Computed values

crystal; symmetry; system; method; work function [eV]; measured
orthorhombic RuCuO4(311); Cmmm; -; r2SCAN; 6.3; -
rhombohedral Pt3MnCa2(01-12); R-3m; terminated by Ca over 2 Pt; r2SCAN; 2.7; -
orthorhombic AlNbHf2(010); Cmcm; 14.8 Å film; HSE06; 3.8; -
orthorhombic Ga4In2Li(331); Fmmm; -; r2SCAN; 4.0; -
TiTaMoGa; P4mm; (101) surface, ending in Ti over Ga; r2SCAN; 3.8; -
Ca3Ga3Al2; Cmcm; (100) surface, ending in Ca3Ga3Al2 over Ca3Ga3Al2; r2SCAN; 3.5; -
rock-salt TiC(100); -; terminated by TiC over TiC; r2SCAN; 4.6; work function = 3.8 eV ((100) face)
TmPtP; P-6m2; (10-10) surface, ending in P over Pt; r2SCAN; 5.3; -
orthorhombic Zr3SiO(100); Cmcm; 7.0 Å film; PBEsol; 3.2; -
LiHg3; P63/mmc; (10-10) surface, ending in LiHg over 2 Hg; r2SCAN; 3.8; -
tetragonal CuPt2Fe(001); P4/mmm; terminated by FeCu over 2 Pt; r2SCAN; 4.2; -
monoclinic Ga3Y5(110); C2/m; terminated by Y over Y and Y; r2SCAN; 3.1; -
BaCaAu3; Cmcm; (131) surface, ending in 2 Au over CaAu; r2SCAN; 2.8; -
inverse perovskite InPr3N(211); -; -; r2SCAN; 2.7; -
tetragonal Al2RhMn(112); I4/mmm; -; PBEsol; 4.7; -
triclinic PdNF(101); P-1; terminated by F over Pd; r²SCAN+rVV10; 5.2; -
rhombohedral AlInLi2(01-15); R-3m; -; r2SCAN; 3.5; -
B1 YSb(110); -; terminated by YSb over YSb; r²SCAN+rVV10; 4.1; -
tetragonal Ru2CaGe2(001); I4/mmm; terminated by Ge over 2 Ru; r2SCAN; 4.7; -
orthorhombic MoHfN2(103); Pnma; -; r2SCAN; 3.8; -
cubic InZnPd2(110); Fm-3m; 6.7 Å film; LDA; 4.9; -
ScPt7Si2; I4/mmm; (116) surface; r2SCAN; 5.2; -
orthorhombic Al4Pt3Si4(010); Ibam; -; r2SCAN; 4.5; -
monoclinic Ti5S8(001); C2/m; terminated by 2 S over 2 Ti; r2SCAN; 5.6; -
orthorhombic CuYSi2(131); Cmcm; -; r2SCAN; 4.0; -
LaZn2As2; -; (10-11) film, about 10 Å thick (on the ordered crystal's own axes), with Ga for the outermost Zn; r2SCAN; 3.5; -
rhombohedral La4TeS3(01-18); R-3m; -; r2SCAN; 2.2; -
ZrPdAs; Pmmn; (120) surface; r2SCAN; 3.7; -
orthorhombic GaCu3La2(010); Fmmm; terminated by LaCu2 over LaCuGa; r2SCAN; 3.2; -
cubic InNbRu2(100); Fm-3m; terminated by NbIn over 2 Ru; r2SCAN; 4.1; -
Po; Pm-3m; (311) surface, 11.9 Å film; PBEsol; 4.5; -
orthorhombic Zn3Au2(100); Fdd2; 9.2 Å film; r2SCAN; 4.7; -